First-principles data

Q: What does r²SCAN+rVV10 give for I4/mmm In(110) on C2/m Y2Si2O7(110) (remark: this method failed a lab check: work of separation)?
A: The work of separation is 0.534 J/m².

Q: What does r²SCAN+rVV10 give for orthorhombic TiSi(001)/orthorhombic Zr3AlN(010)?
A: The work of separation is 3.13 J/m², the shortest distance across is 2.57 Å and the contact potential is 0.05 eV.

Task: estimate the r²SCAN+rVV10 result for trigonal Sb2Te(0001)/hexagonal Ti5Si3(0001).
Answer: work of separation 2.10 J/m², shortest distance across 2.75 Å and contact potential 1.42 eV

Task: estimate the r²SCAN+rVV10 result for orthorhombic Zn2SnO4(011) [spinel (111)]/hexagonal MoTe2(0001), coincidence cell 2.
Answer: work of separation 0.412 J/m², shortest distance across 3.15 Å and interface dipole 0.665 eV